- AlHg2CuSeS3 (space group Cm, no. 8): HSE06 conventional cell volume (Z = 2) 368.5 Å³
- CoZr3Ge2 (space group Pnma, no. 62): PET-OMat-S (machine-learned potential) volume of the unit cell 443.3 Å³, number of atoms in the cell 24
- Mo3PN4 (space group P63/mcm, no. 193): r²SCAN+rVV10 cell volume 172.5 Å³, number of formula units Z 2
- Zn3O2S (space group Imm2, no. 44): PBE cell volume V 174.5 Å³, number of formula units Z 2, volume per atom 14.54 Å³
- rock-salt CdTe (space group Fm-3m): PBE unit-cell volume 229.7 Å³, number of formula units Z 4
- UCoSn (space group P-62m): r2SCAN volume of the unit cell 176.8 Å³, number of atoms in the cell 9, volume per atom 19.65 Å³
- RuPtAl2 (space group P4/mmm): LAK unit cell volume 55.41 Å³, number of atoms in the cell 4
- Bi2Te5 (space group Fdd2, no. 43): PBEsol unit cell volume 2003 Å³, number of atoms in the cell 56, volume per atom 35.76 Å³
- CsPS3 (space group Immm): PET-MAD-S 1.6 (machine-learned potential) cell volume (20 atoms) 621.7 Å³
- Au4InSi (space group P-1): PBEsol cell volume V (Z = 2) 222.4 Å³
- GaCsOTe (space group Pmm2, no. 25): MACE-MPA-0 (machine-learned potential) unit cell volume (4 atoms) 122.9 Å³
- MnNa2I2Cl2 (space group C2/m, no. 12): r²SCAN+U+rVV10 unit-cell volume (Z = 2) 401.1 Å³
- La3NOS2 (space group C2/m, no. 12): r2SCAN unit cell volume 647.8 Å³, number of formula units Z 4
- BC8 Sn: PBEsol unit cell volume 501.8 Å³, number of atoms in the cell 16
- Al3InAs2P2 (space group Pmm2, no. 25): WC unit cell volume 182.3 Å³, number of formula units Z 1
- AlNb2Ti (space group P42/mmc, no. 131): r2SCAN unit cell volume (Z = 2) 137.4 Å³
- hcp Pt: GFN1-xTB (tight binding) (remark: doubtful: it relaxed to a cell whose proportions differ from the given one's by over 8%) volume of the unit cell 35.25 Å³, number of atoms in the cell 2, volume per atom 17.63 Å³
- ZnHg2Sn2S5 (space group I-4m2, no. 119): PBEsol unit cell volume (Z = 2) 523.4 Å³
- FeTiB2O6 (space group Immm): r²SCAN+U conventional cell volume (20 atoms) 198.4 Å³, volume per atom 9.920 Å³
- ZnNiAgLa (space group R3m, no. 160): PBEsol unit cell volume (hexagonal axes, 12 atoms) 235.4 Å³, volume per atom 19.61 Å³
- TaSb2 (space group I4/mcm): r2SCAN cell volume (12 atoms) 264.8 Å³
- Pb2MgAs2 (space group C2/m, no. 12): HSE06 conventional cell volume 269.0 Å³, number of formula units Z 2
- FeBaSb2 (space group I4/mmm, no. 139): r2SCAN unit cell volume 473.8 Å³, number of formula units Z 4
- In7PdHg16Ag8Se32 (space group P1, no. 1): r²SCAN+rVV10 volume of the conventional unit cell 1788 Å³, number of formula units Z 1